Calculations on Sc6RuPd5 (space group Cmmm) with r2SCAN yield a ΔE_hull of 11 meV per atom, an energy of cohesion of 5.12 eV atom⁻¹, a N(EF) of 0.58 per eV per atom, a Sommerfeld constant without mass enhancement of 16.3 mJ/(mol K²) and a D_calc of 7.12 g/cm³. With r2SCAN, we obtain for Ta5Mn24 (space group I-43m) a ΔE_hull of 57 meV per atom, an energy of cohesion of 4.03 eV atom⁻¹, a N(EF) of 0.73 per eV per atom, a Sommerfeld constant without mass enhancement of 49.9 mJ/(mol K²), a D_calc of 9.00 g/cm³ and a ΔHf (incl. SOC) of 0.010 eV atom⁻¹. Calculations on triclinic PdAu₇In₄ (space group #2) with r2SCAN yield a ΔE_hull of 26 meV per atom, an energy of cohesion of 3.36 eV atom⁻¹, a N(EF) of 0.32 per eV per atom, a Sommerfeld constant without mass enhancement of 9.0 mJ/(mol K²), a D_calc of 13.48 g/cm³ and a ΔHf (incl. SOC) of -0.218 eV atom⁻¹. Calculations on V3CrB4 (space group Pmm2) with r2SCAN yield a ΔE_hull of 1 meV per atom, an energy of cohesion of 6.08 eV atom⁻¹, a N(EF) of 0.38 per eV per atom, a Sommerfeld constant without mass enhancement of 7.20 mJ/(mol K²) and a D_calc of 5.87 g/cm³. With r2SCAN+rVV10, we obtain for Co2PdTe6 (space group P-31m) a ΔE_hull of 7 meV per atom, an energy of cohesion of 3.51 eV atom⁻¹, a N(EF) of 0.45 per eV per atom, a Sommerfeld constant without mass enhancement of 9.54 mJ/(mol K²), a D_calc of 7.91 g/cm³ and a ΔHf (incl. SOC) of -0.237 eV atom⁻¹. Calculations on orthorhombic Sr₂AgGa₃ (space group #25) with r2SCAN yield a ΔE_hull of 41 meV per atom, an energy of cohesion of 2.98 eV atom⁻¹, a N(EF) of 0.29 per eV per atom, a Sommerfeld constant without mass enhancement of 4.14 mJ/(mol K²) and a D_calc of 5.25 g/cm³. Calculations on Ti2AlSi3 (space group Amm2) with r2SCAN yield a ΔE_hull of 7 meV per atom, an energy of cohesion of 5.05 eV atom⁻¹, a N(EF) of 0.33 per eV per atom, a Sommerfeld constant without mass enhancement of 4.62 mJ/(mol K²) and a D_calc of 3.94 g/cm³. With r2SCAN, we obtain for monoclinic Au₆ZnSb (space group #12) a ΔE_hull of 79 meV per atom, an energy of cohesion of 3.08 eV atom⁻¹, a N(EF) of 0.29 per eV per atom, a Sommerfeld constant without mass enhancement of 5.52 mJ/(mol K²), a D_calc of 15.33 g/cm³ and a ΔHf (incl. SOC) of -0.002 eV atom⁻¹. With r2SCAN, we obtain for tetragonal Sr₂MgGa₄Sn₃ (space group #115) a ΔE_hull of 118 meV per atom, an energy of cohesion of 2.99 eV atom⁻¹, a N(EF) of 0.31 per eV per atom, a Sommerfeld constant without mass enhancement of 7.3 mJ/(mol K²), a D_calc of 5.40 g/cm³ and a ΔHf (incl. SOC) of -0.342 eV atom⁻¹. With r2SCAN, we obtain for orthorhombic Pd₈Bi₄Se (space group #25) a ΔE_hull of 95 meV per atom, an energy of cohesion of 3.62 eV atom⁻¹, a N(EF) of 0.64 per eV per atom, a Sommerfeld constant without mass enhancement of 19.5 mJ/(mol K²), a D_calc of 11.63 g/cm³ and a ΔHf (incl. SOC) of -0.148 eV atom⁻¹. With r2SCAN, we obtain for tetragonal Pd₆SbTe₂ (space group #107) a ΔE_hull of 42 meV per atom, an energy of cohesion of 3.89 eV atom⁻¹, a N(EF) of 0.45 per eV per atom, a Sommerfeld constant without mass enhancement of 9.63 mJ/(mol K²), a D_calc of 9.76 g/cm³ and a ΔHf (incl. SOC) of -0.358 eV atom⁻¹. With r2SCAN, we obtain for monoclinic Sm₃Co₂Ge₄ (space group #12) a ΔE_hull of 27 meV per atom, a N(EF) of 0.46 per eV per atom, a Sommerfeld constant without mass enhancement of 9.81 mJ/(mol K²), a D_calc of 8.04 g/cm³ and a total moment (4f moments not included) of 0.00 μB per formula unit. With r2SCAN, we obtain for tetragonal Hf₃TiRu₂ (space group #123) a ΔE_hull of 31 meV per atom, an energy of cohesion of 6.61 eV atom⁻¹, a N(EF) of 0.68 per eV per atom, a Sommerfeld constant without mass enhancement of 9.54 mJ/(mol K²), a D_calc of 12.16 g/cm³ and a ΔHf (incl. SOC) of -0.559 eV atom⁻¹. Calculations on TiMoN (space group P4/nmm) with r2SCAN yield a ΔE_hull of 116 meV per atom, an energy of cohesion of 6.21 eV atom⁻¹, a N(EF) of 0.52 per eV per atom, a Sommerfeld constant without mass enhancement of 3.72 mJ/(mol K²) and a D_calc of 7.41 g/cm³. With r2SCAN, we obtain for tetragonal MnFe₂ZnC (space group #123) a ΔE_hull of 89 meV per atom, an energy of cohesion of 4.29 eV atom⁻¹, a N(EF) of 0.50 per eV per atom, a Sommerfeld constant without mass enhancement of 5.85 mJ/(mol K²) and a D_calc of 7.00 g/cm³. Calculations on orthorhombic BaCu₄Si₂ (space group #65) with r2SCAN yield a ΔE_hull of 79 meV per atom, an energy of cohesion of 4.03 eV atom⁻¹, a N(EF) of 0.39 per eV per atom, a Sommerfeld constant without mass enhancement of 6.44 mJ/(mol K²) and a D_calc of 5.93 g/cm³.